DFT-PBE predicts that SbSeI (Pnma) has a calculated density of 5.00 g cm⁻³, a ΔE vs. competing phases of 8 meV atom⁻¹ and a cohesive energy Ec of 2.53 eV per atom. As measured, it has a density of 5.88 g/cm³ (298 K, X-ray). r2SCAN+U predicts that Mn3V3O10 (P-1) has a calculated density of 4.30 g cm⁻³. DFT-r2SCAN gives ZrTeCl2 (Pnma) a calculated density of 3.83 g cm⁻³, a ΔE vs. competing phases of 53 meV atom⁻¹ and a cohesive energy Ec of 4.30 eV per atom. r2SCAN+U gives RbMnO(TeO3) (C2/m) a calculated density of 4.59 g cm⁻³. DFT-r2SCAN predicts that CrSeCl (R3m) has a calculated density of 4.19 g cm⁻³, a ΔE vs. competing phases of 11 meV atom⁻¹ and a cohesive energy Ec of 3.59 eV per atom. DFT-PBE gives ordered Ta0.8Nb0.2B (Cmcm) a calculated density of 12.71 g cm⁻³, a ΔE vs. competing phases of -2 meV atom⁻¹, a cohesive energy Ec of 7.90 eV per atom and a N(EF) of 0.23 per eV per atom. DFT-r2SCAN predicts that L12 TaCo3 (Pm-3m) has a calculated density of 12.54 g cm⁻³ and a N(EF) of 0.67 per eV per atom. Experimentally, it has a density of 12.25 g/cm³ (α, Cu3Au type, X-ray density, metastable phase, X-ray diffraction). r2SCAN+rVV10 predicts that NbO2Br (Ama2) has a calculated density of 4.40 g cm⁻³, a ΔE vs. competing phases of 35 meV atom⁻¹ and a cohesive energy Ec of 5.83 eV per atom.